Simulation summary

Crystal, Space group, Functional, Remark, Result
hexagonal Ca2Zn2SiAl, P-6m2, HSE, doubtful: it relaxed to a cell whose proportions differ from the given one's by over 8%, DOS within ~0.2 eV of EF 0.409 states/eV per atom
CaTiAs2, R3m, r²SCAN, -, shortest Ti–As bond length 2.60 Å; shortest Ca–As bond length 2.93 Å
SrAu2BiSb, P21/m, r2SCAN+rVV10, "metallic, and in good metals electrons carry most of the heat", B/G 3.22; longitudinal elastic wave velocity (vl) 3.07 km s⁻¹; transverse wave speed cT 1.44 km s⁻¹; average elastic wave velocity vm 1.62 km s⁻¹; Debye temperature (ΘD) 162 K; minimum lattice thermal conductivity 0.37 W/(m·K)
orthorhombic tantalum vanadium nitride Ta5V3N8, Amm2, GGA-PBEsol, -, volume per atom 9.7 Å³ per atom